First-principles data

C6H16Br4CuN2 (space group No. 2); r2SCAN+rVV10; cell volume 660.0 Å³; number of atoms in the cell 58; volume per atom 11.38 Å³